Calculated properties

Task: estimate the DFT (r2SCAN) result for VNi7 (space group P-6m2).
Answer: on-site magnetic moment m_V -0.39 μ_B

Q: What does DFT (r2SCAN) give for the rhodium niobium selenide RhNb<sub>3</sub>Se<sub>6</sub> (space group P6<sub>3</sub>22)?
A: The absorptive part of the interband relative permittivity at 0.5 eV is 18, the absorptive part of the interband relative permittivity at 0.75 eV is 22, the absorptive part of the interband relative permittivity at 1 eV is 18, the absorptive part of the interband relative permittivity at 1.25 eV is 16, the absorptive part of the interband relative permittivity at 1.5 eV is 13 and the absorptive part of the interband relative permittivity at 2 eV is 11.